Computed values

CuAl3As2Te2 (P-4m2)
functional: r2SCAN meta-GGA
volume of the unit cell: 200.3 Å³
number of atoms in the cell: 8
volume per atom: 25.04 Å³

In2Ga2As2BiSb (Pm)
functional: GGA-PBEsol
volume of the unit cell (8 atoms): 233.2 Å³

chromium ruthenium sulfide (Cr2RuS5) (C2/c)
functional: r²SCAN+rVV10
volume of the unit cell (Z = 20): 2578 Å³
volume per atom: 16.11 Å³

cesium gold bromide (Cs3Au2Br) (P4/mmm)
functional: PET-OMAD-S+D3(BJ) (machine-learned potential)
volume of the unit cell (Z = 1): 202.5 Å³

Ag2Cu3InSn2 (Pm)
functional: PET-OMAD-S (machine-learned potential)
volume of the unit cell: 139.8 Å³
number of atoms in the cell: 8

manganese cadmium silicide (Mn2CdSi) (P4/mmm)
functional: GGA-PBEsol
volume of the unit cell: 53.30 Å³
number of atoms in the cell: 4
volume per atom: 13.32 Å³

Ta2AlC MAX phase (P63/mmc)
functional: revPBE
volume of the unit cell: 117.0 Å³
number of atoms in the cell: 8
volume per atom: 14.62 Å³

titanium tin oxide (TiSn3O8) (C222)
functional: GGA-PBEsol
volume of the unit cell (24 atoms): 316.8 Å³

gallium tin tantalum oxide (GaSnTaO6) (P4_2nm)
functional: HSE06 hybrid DFT
volume of the unit cell: 201.8 Å³
number of formula units Z: 2

lithium thallium oxide (LiTlO2) (Pnma)
functional: r2SCAN meta-GGA
volume of the unit cell: 197.1 Å³
number of formula units Z: 4

MoN (P63mc)
functional: vdW-DF
volume of the unit cell (4 atoms): 49.32 Å³
volume per atom: 12.33 Å³

barium zirconium titanium oxide (Ba3ZrTi2O9) (P4mm)
functional: GGA-PBEsol
volume of the unit cell (15 atoms): 199.4 Å³

Ta-Fe-Pt-Pd compound TaFePtPd (I-4m2)
functional: mBEEF
volume of the unit cell: 115.0 Å³
number of formula units Z: 2

Th2Pd (I4/mcm)
functional: r2SCAN meta-GGA
volume of the unit cell (12 atoms): 319.4 Å³

CaCo3As8O16 (P-4n2)
functional: r²SCAN+U
volume of the unit cell: 831.0 Å³
number of formula units Z: 2
volume per atom: 14.84 Å³

CrSb3Se4S4 (C2/m)
functional: r²SCAN+rVV10
volume of the unit cell (Z = 2): 572.8 Å³